orthorhombic HPN2 (space group P212121), (100) slab, film 9.3 angstroms in thickness | WC | surface ionization potential (IP) 5.92 eV
triclinic C20H12Cd3N14S6 (space group P-1), (11-1) slab, S-terminated, with S and HS beneath, from the bulk band edges | r2SCAN+rVV10 | surface ionization potential (IP) 6.43 eV
tetragonal barium zirconate (BaZrO3) (space group I4/mcm), (001) slab, ZrO2-terminated, with BaO beneath, from the bulk band edges | HSE06 | surface ionization potential (IP) 6.30 eV
cubic Zn4Se3S (space group P-43m), (110) slab, Zn2SeS-terminated, with Zn2Se2 beneath, from the bulk band edges | HSE06 | surface ionization potential (IP) 6.34 eV